First-principles data

crystal; space group; theory; remark; result
ZnNiTiO4; P4122, no. 91; r2SCAN+U; -; "E above hull 0.0 meV/atom; theoretical density 5.28 g/cm³"
Rb3PuCl6; P21/c, no. 14; r2SCAN+rVV10; -; "E above hull 35 meV/atom; E_coh per atom 3.80 eV per atom; theoretical density 3.49 g/cm³; formation energy E_f calculated with spin–orbit coupling (SOC) -2.384 eV per atom"
Ag2ZnP2O7; P42/mnm, no. 136; DFT (r2SCAN); -; "E above hull 19 meV/atom; E_coh per atom 4.58 eV per atom; theoretical density 4.81 g/cm³"
WMoS4; Amm2, no. 38; r2SCAN+rVV10; -; "E above hull 3 meV/atom; E_coh per atom 5.40 eV per atom; theoretical density 6.14 g/cm³; formation energy E_f calculated with spin–orbit coupling (SOC) -0.938 eV per atom"
MnOF; C2, no. 5; r2SCAN+U; -; "E above hull 31 meV/atom; theoretical density 4.60 g/cm³"
K2InCl5·H2O; Pnma, no. 62; DFT (r2SCAN); -; "E above hull 0.0 meV/atom; E_coh per atom 3.30 eV per atom; theoretical density 2.56 g/cm³"
Sr2YCu2MnO7; Ima2, no. 46; r2SCAN+U; -; "E above hull 74 meV/atom; theoretical density 5.49 g/cm³"
K(H2)(SH); Pmc21, no. 26; r2SCAN+rVV10; -; "E above hull 43 meV/atom; E_coh per atom 2.71 eV per atom; theoretical density 1.27 g/cm³"
TmHO; F-43m, no. 216; DFT (r2SCAN); 4f levels left out; "E above hull 0.0 meV/atom; theoretical density 8.98 g/cm³"
Fr2O2; Immm, no. 71; r2SCAN+rVV10; -; "E above hull 0.0 meV/atom; theoretical density 7.22 g/cm³; formation energy E_f calculated with spin–orbit coupling (SOC) -1.136 eV per atom"
NbO2Cl; Pnma, no. 62; r2SCAN+rVV10; -; "E above hull 11 meV/atom; E_coh per atom 5.97 eV per atom; theoretical density 4.19 g/cm³"
NaTaSb2O8; Cmmm, no. 65; DFT (r2SCAN); -; "E above hull 38 meV/atom; E_coh per atom 5.11 eV per atom; theoretical density 6.71 g/cm³; formation energy E_f calculated with spin–orbit coupling (SOC) -2.031 eV per atom"